Computed values

| compound | space group | system | functional | result |
|---|---|---|---|---|
| intermetallic La₄MgIr | F4̄3m | v_La⁰, 24f (0.31, 0, 0), under lanthanum-rich growth conditions | DFT (r2SCAN) | unrelaxed formation energy E_f 1.79 eV; Δμ_tot 0.0 Bohr magnetons |
| intermetallic Y₂Pt | Pnma | v_Y⁰, 4c site (0.01, 0.25, 0.17), under Y-rich conditions | DFT (r2SCAN) | unrelaxed formation energy E_f 2.83 eV; Δμ_tot 0.0 Bohr magnetons |
| potassium monophosphide | P2₁2₁2₁ | v_P⁰, 4a site (0.09, 0.58, 0.53), P-rich conditions | r2SCAN+rVV10 | unrelaxed formation energy E_f 1.97 eV; Δμ_tot 1 Bohr magnetons |
| antiferroelectric lead zirconate | - | v_O⁰, Wyckoff position 4e at (0, 0, 0.3), O-rich limit | DFT (r2SCAN) | unrelaxed formation energy E_f 5.56 eV; Δμ_tot 0.0 Bohr magnetons |
| potassium tantalum chloride (K₂Ta₃Cl₉) | C2/m | v_Ta⁰, 4i site at (0.39, 0, 0.13), Ta-rich conditions | r2SCAN+rVV10 | unrelaxed formation energy E_f 5.64 eV; Δμ_tot 1 Bohr magnetons |
| lithium tantalum oxide (Li₂Ta₄O₁₁) | R3̄c | v_Li⁰, Li-rich | DFT (r2SCAN) | unrelaxed formation energy E_f 5.58 eV |
| stillwellite-type LaSiBO₅ | P3₁ | v_Si⁰, Si-rich | DFT (r2SCAN) | unrelaxed formation energy E_f 15.41 eV; Δμ_tot 2 Bohr magnetons |
| intermetallic Ag₆Au | R3̄m | v_Au⁰, Au-rich | DFT (r2SCAN) | unrelaxed formation energy E_f 1.08 eV; Δμ_tot 0.0 Bohr magnetons |
| intermetallic Fe₅Al₈ | I4̄3m | v_Al⁰, at (0.19, 0.19, 0.46), Wyckoff 24g, in the Al-rich regime | DFT (r2SCAN) | unrelaxed formation energy E_f 1.75 eV; Δμ_tot 0.0 Bohr magnetons |
| Ba3Bi2MgO9 | P-3m1 | neutral Ba vacancy, site 1a at 0 0 0, Ba-rich | DFT (r2SCAN) | unrelaxed formation energy E_f 10.98 eV |
| scandium indium oxide (ScInO₃) | R3̄ | v_In⁰, In-rich | DFT (r2SCAN) | unrelaxed formation energy E_f 10.53 eV; Δμ_tot 1 Bohr magnetons |
| Ti₈GeSi₇ | P1̄ | v_Si⁰, 2i site at (0.24, 0.78, 0.87), Si-rich conditions | DFT (r2SCAN) | unrelaxed formation energy E_f 2.78 eV |